Computed values

Task: estimate the r2SCAN result for gamma-TiAl.
Answer: volume of the unit cell (Z = 1) 32.10 Å³

Q: What does optPBE-vdW give for K2Li4BiAs [Pmm2, no. 25]?
A: The volume of the unit cell is 211.3 Å³, the number of atoms in the cell is 8 and the volume per atom is 26.41 Å³.

Q: What does r2SCAN give for Na7Lu8PdS16 [Cm]?
A: The volume of the unit cell (Z = 2) is 1383 Å³.

Task: estimate the r2SCAN result for L12 TiIr3 [Pm-3m].
Answer: volume of the unit cell 57.12 Å³ and number of atoms in the cell 4

Q: What does PBE0 give for La3Se4 [I-43d, no. 220]?
A: The volume of the unit cell (28 atoms) is 744.5 Å³.

Q: What does GFN1-xTB (tight binding) give for GeSi9 [I-4m2, no. 119]?
A: The volume of the unit cell is 443.9 Å³ and the number of formula units Z is 2.

Task: estimate the PBEsol result for Cs4BeSb2 [R-3m, no. 166].
Answer: volume of the unit cell (hexagonal axes) 1009 Å³ and number of atoms in the cell 21

Q: What does r2SCAN give for CsBF4 [P4/n, no. 85]?
A: The volume of the unit cell is 198.8 Å³ and the number of atoms in the cell is 12.

Q: What does SevenNet-l3i5 (machine-learned potential) give for OsIrGe [P4/nmm, no. 129]?
A: The volume of the unit cell (Z = 2) is 92.28 Å³.

Task: estimate the PBEsol result for Li2MgZnAs2 [P-4m2, no. 115].
Answer: volume of the unit cell 108.9 Å³, number of formula units Z 1 and volume per atom 18.15 Å³

Q: What does PET-OMat-S (machine-learned potential) give for GaInP2 [P3m1]?
A: The volume of the unit cell is 189.1 Å³ and the number of atoms in the cell is 8.

Q: What does PBE give for B2 AgMg?
A: The volume of the unit cell (2 atoms) is 37.02 Å³.

Q: What does r2SCAN give for Na4VO4 [P-1, no. 2]?
A: The volume of the unit cell is 244.1 Å³ and the number of formula units Z is 2.

Q: What does r2SCAN give for Cu2YGaS4 [I-4, no. 82]?
A: The volume of the unit cell is 332.8 Å³ and the number of formula units Z is 2.

Q: What does r2SCAN give for Sr2MgAg [P4/mmm, no. 123]?
A: The volume of the unit cell is 132.4 Å³, the number of atoms in the cell is 4 and the volume per atom is 33.10 Å³.

Task: estimate the r2SCAN result for Zr7Ge2C6 [P63/mmc].
Answer: volume of the unit cell (30 atoms) 438.3 Å³ and volume per atom 14.61 Å³

Q: What does r²SCAN+rVV10 give for PtC8H12S4 [P-1]?
A: The volume of the unit cell (Z = 1) is 278.8 Å³.

Task: estimate the rVV10 result for CdAt2 [R-3m, no. 166].
Answer: volume of the unit cell (hexagonal axes) 711.9 Å³, number of atoms in the cell 18 and volume per atom 39.55 Å³

Task: estimate the PBEsol result for InScN2 [P3m1, no. 156].
Answer: volume of the unit cell 58.79 Å³ and number of formula units Z 1

Task: estimate the HSE06+D3 result for (NO2)8(IF6)(PF6)7 [Cmmm, no. 65].
Answer: volume of the unit cell 2046 Å³ and number of atoms in the cell 160

Q: What does r²SCAN+rVV10 give for CrSbS3 [Pnma]?
A: The volume of the unit cell is 406.6 Å³ and the number of atoms in the cell is 20.

Q: What does MACE-MPA-0 (machine-learned potential) give for AuBiAsCl [R3m, no. 160] (remark: doubtful: it relaxed to a cell whose proportions differ from the given one's by over 8%)?
A: The volume of the unit cell (hexagonal axes, Z = 3) is 369.5 Å³ and the volume per atom is 30.79 Å³.

Task: estimate the SevenNet-l3i5+D3(BJ) (machine-learned potential) result for LaAlO3 [P3m1].
Answer: volume of the unit cell 66.57 Å³ and number of formula units Z 1

Task: estimate the MACE-MPA-0 (machine-learned potential) result for B2 NiAl [Pm-3m, no. 221].
Answer: volume of the unit cell 24.00 Å³ and number of formula units Z 1